Computed values

| formula | space group | case | theory | remark | result |
|---|---|---|---|---|---|
| Al1 O3 V1 | P-1 | - | r2SCAN+U | - | 3p orbital population per Al atom (occupied states) 0.6; band center ε_3p − E_VBM of occupied Al states -5.63 eV; 3d orbital population per V atom (occupied states) 3.1; band center ε_3d − E_VBM of occupied V states -2.25 eV; 2p orbital population per O atom (occupied states) 5.1; band center ε_2p − E_VBM of occupied O states -4.39 eV |
| Ba1 P8 | P-1 | Se replacing P (Se_{P}), 2i site at (0.1, 0.38, 0.67), under the growth conditions most favorable for the defect | r2SCAN with HSE06 band edges | - | defect formation enthalpy with the Fermi energy at midgap 1.52 eV |
| Cu1 Ru2 Y6 | Immm | - | DFT-r2SCAN | - | 4d orbital population per Y atom (occupied states) 2.0; centroid of the occupied Y 4d PDOS (EF = 0) -1.59 eV; 4d orbital population per Ru atom (occupied states) 7.6; centroid of the occupied Ru 4d PDOS (EF = 0) -2.07 eV; 3d orbital population per Cu atom (occupied states) 9.7; centroid of the occupied Cu 3d PDOS (EF = 0) -2.84 eV |
| Zn3Al7 | C2/m | - | DFT-r2SCAN | - | reflection dip wavelength λ_dip 690 nm; reflectance at the dip minimum 75 % |
| a-Zr0.34Ni0.28B0.13P0.25 | - | - | DFT-r2SCAN | a learned potential made the glass | density 6.367 g/cc; average CN 10.4; avg. bond length 2.669 Å; formation energy per atom -0.801 eV per atom |
| C8H14K2O12 | P2_1/c | - | r2SCAN+rVV10 | - | E above hull 100 meV atom⁻¹; cohesive energy (E_coh) 4.61 eV per atom; density 1.84 g/cc |
| C1 Lu2 S1 | R-3m | - | LAK | doubtful: it includes the strain energy of another functional's geometry | E_form -1.51 eV per atom |
| Bi2MgF12 | P-1 | - | r2SCAN+rVV10 | - | C24 3.0 GPa; C25 -2.3 GPa; C26 -0.9 GPa; C34 1.1 GPa; C35 1.4 GPa; C36 -2.0 GPa |